Computed values

Compound  Space group  Functional  Ratio of the highest to the lowest resistivity by direction  Phonon-limited resistivity at 300 K along the best direction [μΩ cm]  Resistivity at 300 K of a square wire 8 nm wide [μΩ cm]
protactinium nickel silicide (Pa2NiSi3)  P-6m2, hexagonal  PBEsol  3.13  15.82  27.2